Simulation summary

At the r2SCAN+U level, rhombohedral MoInBa2O6 [R-3m, #166] shows a valence band effective density of states N_v at room temperature of 3.5e+20 cm^-3, a separation of the two highest valence bands in the VBM spin channel of 0.39 eV and a magnitude of the VBM offset between spin channels of 1.93 eV.
At the r2SCAN level, rhombohedral AlAgCu2Y4 [R-3m, #166] shows a ρλ along the worst axis of 19.7 ×10⁻¹⁶ Ω m².
According to r2SCAN, tetragonal ordered SrIn0.8Ga0.2 [P4/mmm, #123] has a shear modulus of elasticity of 20.1 GPa, a Young's modulus of elasticity of 49.6 GPa, a Poisson's ratio ν of 0.24, a theoretical density of 4.94 g/cm3, a bulk modulus (K) of 31.4 GPa and a universal anisotropy index (5G_V/G_R + K_V/K_R − 6) of 1.9.
According to r2SCAN, a (001)-oriented monoclinic V2TaN surface [C2/m, #12] (5.6 Å thin film) has a net magnetic moment μ of 0.66 μB per atom.
According to PBEsol, B5N3PAs [Imm2] (+4.5% biaxial strain in the (100) plane) has a lowest ω_opt(Γ) (< 0 if imaginary) of 115.0 cm^-1.
At the r2SCAN+rVV10 level, rhombohedral Ag18Ba3K2 [R-3m, #166] shows a shear modulus of elasticity of 15 GPa and a Young's modulus of elasticity of 39 GPa.
According to r2SCAN, tetragonal Pb2Au [I4/mcm, #140] has a spectral width of the hyperbolic regime of 0.00 eV and an interband ε_2 averaged over 800–2500 nm of 52.
According to MACE-MPA-0 (machine-learned potential), tetragonal ordered Mg0.5Cd0.5Te [P-4m2, #115] has a bulk modulus B_0 of 33 GPa.
At the r2SCAN level, monoclinic Au4Cu3Ni2 [C2/m, #12] shows a ρλ along the worst axis of 9.70 ×10⁻¹⁶ Ω m².
According to r2SCAN, Ni4Rh4Ga [I4/mmm] has a shear modulus of elasticity of 94.1 GPa, a Young's modulus of elasticity of 246 GPa, a Poisson's ratio ν of 0.31, a theoretical density of 10.6 g/cm3, a bulk modulus (K) of 212 GPa and a universal anisotropy index (5G_V/G_R + K_V/K_R − 6) of 0.76.
According to r2SCAN+rVV10, hexagonal Bi2Sr3Ba3N2 [P6_3/mmc, #194] (calculated at 300 K) has a lattice thermal conductivity κ_L in the a direction of 0.85 W m⁻¹ K⁻¹, a lattice thermal conductivity κ_l in the b direction of 0.85 W m⁻¹ K⁻¹ and a lattice thermal conductivity κ_l in the c direction of 1.0 W m⁻¹ K⁻¹.
At the r2SCAN level, orthorhombic MnBaO2Se [Cmcm, #63] shows an EFG V_zz (Ba) of -9.94 ×10²¹ V/m², a barium electric field gradient (EFG) asymmetry parameter of 0.08, an unsigned quadrupole coupling constant (QCC) of Ba of 56.7 MHz, a highest Ba NQR frequency of 28.4 MHz, an EFG V_zz (Mn) of 10.8 ×10²¹ V/m² and a manganese electric field gradient (EFG) asymmetry parameter of 0.04.